| Crystal | Space group | Theory | Remark | Result |
|---|---|---|---|---|
| rhombohedral LaRu<sub>2</sub>FeO<sub>6</sub> | R3, No. 146 | PBEsol | - | unit-cell volume (hexagonal axes, 30 atoms) 338.9 Å³; volume per atom 11.30 Å³ |
| triclinic Bi<sub>2</sub>CuInO<sub>6</sub> | P1, No. 1 | r²SCAN+rVV10 | - | unit-cell volume (Z = 2) 266.4 Å³ |
| rutile vanadium dioxide | - | PET-OMat-S (machine-learned potential) | doubtful: it relaxed to a cell whose proportions differ from the given one's by over 8% | unit-cell volume 61.82 Å³; number of atoms in the cell 6 |
| orthorhombic Sr<sub>2</sub>SnO<sub>4</sub> (strontium orthostannate) | Cmce, No. 64 | rigid-ion Morse (force field) | doubtful | unit-cell volume 420.7 Å³; number of formula units Z 4 |
| PbCdF4 | R-3m | SevenNet-0 (machine-learned potential) | - | unit-cell volume (hexagonal axes, Z = 3) 282.7 Å³ |
| AgNbSiS4 | Amm2 | r²SCAN+rVV10 | - | unit-cell volume (28 atoms) 536.2 Å³ |
| orthorhombic FeAs<sub>2</sub> (iron diarsenide) | Pnnm, No. 58 | r²SCAN | - | unit-cell volume (6 atoms) 89.98 Å³ |
| monoclinic YHf<sub>4</sub>N<sub>6</sub> | C2/m, No. 12 | r²SCAN | - | unit-cell volume (22 atoms) 285.1 Å³ |
| AgNCO | P21/m | vdW-DF | - | unit-cell volume (8 atoms) 137.7 Å³; volume per atom 17.22 Å³ |
| L12 zirconium trialuminide | - | r²SCAN | - | unit-cell volume 68.17 Å³; number of atoms in the cell 4 |
| orthorhombic Y<sub>2</sub>Mn<sub>2</sub>CoNiGe<sub>4</sub> | C222, No. 21 | r²SCAN | - | unit-cell volume 336.4 Å³; number of formula units Z 2 |
| cubic K<sub>2</sub>CuSbCl<sub>6</sub> | Fm-3m, No. 225 | SevenNet-l3i5 (machine-learned potential) | - | unit-cell volume 1105 Å³; number of atoms in the cell 40 |
| cubic Si (silicon) | Ia-3, No. 206 | PBEsol | - | unit-cell volume 287.3 Å³; number of atoms in the cell 16 |
| trigonal Cs<sub>3</sub>NaW<sub>2</sub>O<sub>8</sub> | P-3m1, No. 164 | LC-ωPBE | - | unit-cell volume (14 atoms) 295.0 Å³ |
| BaCa2P2 | P-3m1 | r²SCAN | - | unit-cell volume (5 atoms) 154.8 Å³ |
| tetragonal InGa<sub>2</sub>AlP<sub>4</sub> | P-42m, No. 111 | r²SCAN | - | unit-cell volume 172.9 Å³; number of atoms in the cell 8 |
| monoclinic ScInAl<sub>2</sub>N<sub>4</sub> | C2/m, No. 12 | PBEsol | - | unit-cell volume (16 atoms) 161.4 Å³ |
| triclinic CaGaAlSe<sub>3</sub>Te | P1, No. 1 | N12 | - | unit-cell volume 199.7 Å³; number of atoms in the cell 7 |
| hexagonal Th<sub>7</sub>Sb<sub>6</sub>F<sub>10</sub> | P-6, No. 174 | r²SCAN | - | unit-cell volume (23 atoms) 499.3 Å³; volume per atom 21.71 Å³ |
| 2H-tungsten ditelluride | P6<sub>3</sub>/mmc, No. 194 | optB86b-vdW | - | unit-cell volume 152.7 Å³; number of formula units Z 2 |
| cubic MgTe (magnesium telluride) | F-43m, No. 216 | HSE06 | - | unit-cell volume (Z = 4) 270.5 Å³ |
| trigonal SnSTe | P3m1, No. 156 | LDA | - | unit-cell volume (3 atoms) 76.95 Å³ |
| tetragonal ZrP<sub>2</sub>S<sub>6</sub> | P4<sub>2</sub>/m, No. 84 | r²SCAN+D4 | - | unit-cell volume (Z = 2) 429.1 Å³ |
| tetragonal W<sub>6</sub>PdZn | P4/mmm, No. 123 | PBE | - | unit-cell volume 125.3 Å³; number of atoms in the cell 8 |
| tetragonal LiNd<sub>2</sub>AgP<sub>4</sub> | P-4m2, No. 115 | PET-OMat-S (machine-learned potential) | - | unit-cell volume 155.0 Å³; number of atoms in the cell 8 |
| MnSi | Pm-3m | r²SCAN | - | unit-cell volume (Z = 1) 21.16 Å³ |
| CuGaSi2As4 | I-4 | r²SCAN | - | unit-cell volume (Z = 2) 336.6 Å³; volume per atom 21.04 Å³ |
| orthorhombic Y<sub>2</sub>Ni<sub>2</sub>In | Cmmm, No. 65 | PBE | - | unit-cell volume (10 atoms) 206.9 Å³; volume per atom 20.69 Å³ |
| hexagonal Nb<sub>4</sub>ZnC<sub>2</sub>As | P-6m2, No. 187 | r²SCAN | - | unit-cell volume (8 atoms) 115.6 Å³ |
| cubic Ga<sub>3</sub>AlSb<sub>4</sub> | P-43m, No. 215 | r²SCAN+rVV10 | - | unit-cell volume 229.1 Å³; number of formula units Z 1 |
| tetragonal Cd<sub>3</sub>SeTe<sub>2</sub> | I4/mmm, No. 139 | PBEsol | - | unit-cell volume 307.8 Å³; number of atoms in the cell 12; volume per atom 25.65 Å³ |
| alpha-potassium ytterbium tungstate | - | optB88-vdW | - | unit-cell volume 630.7 Å³; number of atoms in the cell 48 |